{"compound": "hafnium tin oxide HfSnO4", "space_group": "No. 30", "method": "OFR2", "remark": "doubtful: it includes the strain energy of another functional's geometry", "energy of mixing from SnO2 and HfO2 in the Pbcn structure [meV/atom]": 14.23}